Formula	Space group	System	Theory	Result
CaVB2O6	P-1, no. 2	at 600 K	r²SCAN+U	cubic forces at classical thermal displacements percent of harmonic 20; four phonon percent of heat carrying phonons scattering 9; tunnelling percent of conductivity 14
La2SeSF2	P4mm, no. 99	at 300 K	r2SCAN	cubic forces at classical thermal displacements percent of harmonic 15; four phonon percent of heat carrying phonons scattering 5; tunnelling percent of conductivity 5
monoclinic tungstic oxide	P2_1/c, no. 14	at 600 K	r2SCAN	cubic forces at classical thermal displacements percent of harmonic 18; four phonon percent of heat carrying phonons scattering 17; tunnelling percent of conductivity 27
MnCu2GeTe2S2	C2, no. 5	at 300 K	r2SCAN	cubic forces at classical thermal displacements percent of harmonic 22; four phonon percent of heat carrying phonons scattering 13; tunnelling percent of conductivity 2
SnMgBi2O6	R3, no. 146	at 300 K	r2SCAN	cubic forces at classical thermal displacements percent of harmonic 15; four phonon percent of heat carrying phonons scattering 11; tunnelling percent of conductivity 12
InSiTe3	P-31m, no. 162	at 300 K	r²SCAN+rVV10	cubic forces at classical thermal displacements percent of harmonic 18; four phonon percent of heat carrying phonons scattering 7; tunnelling percent of conductivity 5
pyrochlore lutetium pyrogermanate	-	at 300 K	r2SCAN	cubic forces at classical thermal displacements percent of harmonic 12; four phonon percent of heat carrying phonons scattering 13; tunnelling percent of conductivity 15
SnSeS	C2/m, no. 12	at 300 K	r²SCAN+rVV10	cubic forces at classical thermal displacements percent of harmonic 16; four phonon percent of heat carrying phonons scattering 5; tunnelling percent of conductivity 1
Sb3O4F	P2_1/c, no. 14	at 300 K	r2SCAN	cubic forces at classical thermal displacements percent of harmonic 16; four phonon percent of heat carrying phonons scattering 13; tunnelling percent of conductivity 20
InBiTe2	R3m, no. 160	at 300 K	r²SCAN+rVV10	cubic forces at classical thermal displacements percent of harmonic 27; four phonon percent of heat carrying phonons scattering 18; tunnelling percent of conductivity 16
FeBi3O7	P2_1, no. 4	at 300 K	r²SCAN+U	cubic forces at classical thermal displacements percent of harmonic 16; four phonon percent of heat carrying phonons scattering 8; tunnelling percent of conductivity 21
Cu2(PO4)(OH)	P21/c	at 300 K	r2SCAN	cubic forces at classical thermal displacements percent of harmonic 16
Al4VO7	Cmcm	at 600 K	r²SCAN+U	cubic forces at classical thermal displacements percent of harmonic 20; four phonon percent of heat carrying phonons scattering 11; tunnelling percent of conductivity 10
RhGaMgO4	P4_122, no. 91	at 300 K	r2SCAN	cubic forces at classical thermal displacements percent of harmonic 14; four phonon percent of heat carrying phonons scattering 3; tunnelling percent of conductivity 1
CrMnAsO6	P4_2nm, no. 102	at 600 K	r²SCAN+U	cubic forces at classical thermal displacements percent of harmonic 17; four phonon percent of heat carrying phonons scattering 5; tunnelling percent of conductivity 5
ZnYCsSe3	Cmcm, no. 63	at 600 K	r²SCAN+rVV10	cubic forces at classical thermal displacements percent of harmonic 29; four phonon percent of heat carrying phonons scattering 21; tunnelling percent of conductivity 16